Q: What does HSE06 with spin–orbit coupling give for n-type carriers in Tl2PdSe2 [Pbam]?
A: The Seebeck coefficient at 900 K (doping 1e+18 per cm³) is -85 μV/K, the Seebeck coefficient at 900 K (doping 1e+19 per cm³) is -103 μV/K, the Seebeck coefficient at 900 K (doping 1e+20 per cm³) is -205 μV/K and the Seebeck coefficient at 900 K (doping 1e+21 per cm³) is -128 μV/K.